Calculations on AlAsO3 [Pnma] with HSE06 hybrid DFT yield a net magnetic moment μ of 0.00 Bohr magnetons per atom.
Calculations on Cs2CeNdS4 [P-3m1] with r2SCAN+rVV10 yield a cesium 5p occupation number per atom of 6.0, a cesium 5p band centre (filled states only, valence band top at zero) of -9.67 eV, a cerium 5d occupation number per atom of 1.7, a cerium 4f occupation number per atom of 1.2, a cerium 4f band centre (filled states only, valence band top at zero) of -0.32 eV and a neodymium 5d occupation number per atom of 1.7.
Calculations on Na2UPuN4 [P2/m] with r2SCAN meta-GGA yield a minimum U–N interatomic distance of 2.17 Å, a minimum Pu–N interatomic distance of 2.31 Å and a minimum Na–N interatomic distance of 2.60 Å.
With r2SCAN meta-GGA, we obtain for Y3IrAl3SnSi [P-6] a computed band gap including spin-orbit coupling of 0.00 eV.